DFT results

When Na2Y2Mn3O10 (I4/mmm) is calculated with PBE+U (remark: another spin order may be lower), the net magnetic moment per f.u. is 8.99 μ_B.

We ran r2SCAN+U on SrCaMnP2O8 (P-1) and found that its net magnetic moment per f.u. is 0.00 μ_B.

When Dy(CN2)F (Cmcm) is calculated with r2SCAN+rVV10 (remark: 4f moments left out), the net magnetic moment per f.u. is 0.00 μ_B.

We ran DFT (r2SCAN) on Nb5Te4 (I4/m) and found that its net magnetic moment per f.u. is 0.00 μ_B.

We ran DFT (r2SCAN) on LiSrBr3 (P63/mmc) and found that its net magnetic moment per f.u. is 0.00 μ_B.

When TiFe2O6 (P312) is calculated with r2SCAN+U, the net magnetic moment per f.u. is 0.00 μ_B.

When CuErBaS3 (Cmcm) is calculated with r2SCAN+rVV10 (remark: 4f moments left out), the net magnetic moment per f.u. is 0.00 μ_B.

When Ge2SeS (P21/m) is calculated with r2SCAN+rVV10, the net magnetic moment per f.u. is 0.00 μ_B.

When SnVO4 (Cmmm) is calculated with hybrid DFT (HSE06), the net magnetic moment per f.u. is 1.00 μ_B.

When GaZnY (P63mc) is calculated with revTPSS, the net magnetic moment per f.u. is 0.00 μ_B.

When MnCu2S3 (Fdd2) is calculated with DFT (r2SCAN), the net magnetic moment per f.u. is 3.0 μ_B.

We ran HSE06+D3 on Sn3Ce (Pm-3m) (remark: in its own antiferromagnetic order) and found that its net magnetic moment per f.u. is 0.00 μ_B.